According to r2SCAN meta-GGA, Mn₃GeN [I4/mcm] has a site magnetic moment (max.) of 3.24 Bohr magnetons, a spontaneous magnetization of 0.60 T, an absolute spin polarisation at the Fermi level of 24 % and an E(lowest non-FM order) − E(FM) of -220 meV per magnetic atom. In experiments on it, the saturation moment per atom is 0.158 μB (T4 tetragonal, approximate, extrapolated to 0 K and infinite field). According to r2SCAN meta-GGA, CaRhIn4 [Cmcm] has an optical dielectric constant (real part, 633 nm) of -10 and an absorptive part ε2 of the complex permittivity for 633 nm light of 20.